When a (0001)-oriented trigonal Ga2S3 surface [P-3m1] is calculated with r2SCAN+rVV10 (remark: about 1.6 eV more on a face of like energy), the surface ionisation potential from a semi-local functional is 5.55 eV and the surface χ (semilocal DFT) is 3.54 eV.

We ran r2SCAN+rVV10 on a (110)-oriented chalcopyrite GaCuS2 surface [I-42d] (against: ZnS) and found that its surface ionisation potential from a semi-local functional is 5.38 eV and its surface χ (semilocal DFT) is 3.97 eV.